rhombohedral BaCdS2O8 (R-3, No. 148), lattice fixed to that of BaMgS2O8 / HSE06+BSE / lowest direct exciton binding energy 0.901 eV / n at 589 nm including e–h interaction 1.780
TiVN (P21/c) / DFT (r2SCAN) / formation energy from the elements -1.25 eV per atom
a-Ge31As14Se55 / r2SCAN+rVV10 (remark: a learned potential made the glass; this method failed its lab check; its conductivities tend to be low) / harmonic Allen-Feldman heat conductivity at 300 K 0.168 W/(m·K) / thermal diffusivity at 300 K 0.122 mm²/s
hexagonal VWSe2S2 (P-6m2, No. 187) / r2SCAN+U+rVV10 and HSE06 / static dielectric constant 13.2
hexagonal MgSc2SnO6 (P-6m2, No. 187) / M06-HF / calculated direct gap E_g,dir 8.888 eV
monoclinic YbLu2Po4 (P2/m, No. 10) / r2SCAN+rVV10 / solar-weighted absorptance of an optically thick sample 68 % / daylight transmission at 10 nm thickness 47 % / spectral width of the indefinite-permittivity range 0.00 eV / average interband ε₂ between 800 and 2500 nm 2.5
rhombohedral CaMgAsI (R-3m, No. 166) / r2SCAN+rVV10 / volume 29.2 Å^3/atom
Li4Pb3Ni3Nb2O16 (Cm) / r2SCANh / E_g (r2SCANh) 1.85 eV / offset of the lowest direct bandgap above the fundamental bandgap with the r2SCANh hybrid functional 0.00 eV
GaN–AlxGa1−xN (x = 0.25) heterointerface (substrate: GaN(10−10)) / HSE06+SOC (remark: this method failed a lab check: barrier for holes) / valence band offset (GaN relative to Al0.25Ga0.75N) 0.155 eV
monoclinic Ti2Ta2W2C3 (C2/m, No. 12) / optB88-vdW (remark: doubtful: it includes the strain energy of another functional's geometry) / formation energy from the elements -0.58 eV per atom
Fm-3m ScSb(100) on C2/c Y2GeO5(10-1) / r2SCAN+rVV10 (remark: this method failed a lab check: work of separation) / work of interfacial separation 0.90 J/m^2
hexagonal Sr2AgAuSb2 (P-6m2, No. 187) / r2SCAN+rVV10 / imaginary part of the interband dielectric function at 3 eV 12 / imaginary part of the interband dielectric function at 5 eV 6.1
C13H13NO2 (P-1) / r2SCAN+rVV10 / shortest C–H distance 1.08 Å / shortest C–O distance 1.21 Å / shortest C–N distance 1.33 Å / d_NN(C–C) 1.35 Å
tetragonal Ni4Rh4Zn (I4/mmm, No. 139) / DFT (r2SCAN) / saturation magnetization 0.71 T / spin polarization at E_F -43 %
orthorhombic divanadium phosphide (V2P) (Pnma, No. 62) / DFT (r2SCAN) / median phonon energy weighted by contribution to the resistivity at 77 K 21 meV
A15 V3Ir (Pm-3n) / Eliashberg theory (on r2SCAN's linear response, with PBEsol's spin-orbit correction) / r2SCAN electronic specific heat coefficient γ, including any spin-orbit correction 4.95 mJ/(mol K²) / r2SCAN superconducting critical temperature from the anisotropic Eliashberg equations with any spin–orbit coupling (SOC) correction applied 0.0 K / electron-phonon mass enhancement parameter λ 0.23 / superconducting critical temperature T_c from the isotropic Eliashberg equations 0.0 K / product λ⟨ω²⟩ of EPC constant and mean square phonon frequency in r2SCAN, with any SOC correction 185 meV² / r2SCAN logarithmically averaged phonon energy ħω_log, with the spin-orbit coupling correction if any 25.6 meV [observed: superconducting temperature = 1.7 K (A15)]
SnP2O6F2 (P-3) / r2SCAN+rVV10 / E_hull 0.0 meV/atom / cohesive energy 5.11 eV per atom / density 3.62 g/cm3 / spin-orbit-corrected formation energy per atom -2.436 eV per atom
hexagonal Ta4Co3 (P6/mmm, No. 191), B_i (q = 0), Co-rich environment, 28 atoms per supercell / DFT (PBEsol) / energy of formation 0.32 eV
orthorhombic Sc2Ni2Hg (Cmmm, No. 65) / DFT (r2SCAN) / shear elastic modulus 36 GPa / elastic modulus 96 GPa
TlOsO3 (R-3) / r2SCAN+rVV10 / volume 16.3 Å^3/atom
hexagonal Zr2NiAsP (P63/mmc, No. 194), P_As (q = 0), 30-atom host supercell / HSEsol / DOS within ~0.4 eV of E_F 0.191 states/eV per atom
orthorhombic YFeSn3 (Cmmm, No. 65) / DFT (r2SCAN) / shortest Fe–Sn distance 2.47 Å / shortest Y–Sn distance 3.35 Å
tetragonal SrNiSn3 (I4mm, No. 107) / DFT (r2SCAN) / resistivity ρ_a at T = 300 K 20 μΩ cm / ρ_c(300 K) 25 μΩ cm
trigonal Sr2LaZnTe2 (P-3m1, No. 164), wavelength: 633, thickness: 10 / DFT (r2SCAN) / minimum plasma energy over polarizations 1.38 eV / intermediate principal plasma energy normalized to the largest 0.87 / energy width ΔE of the transparent range above the lowest plasmon resonance 0.00 eV / reflectance at 633 nm 31 % / −ε′/ε″ (633 nm) 0.00 / L* colour parameter 48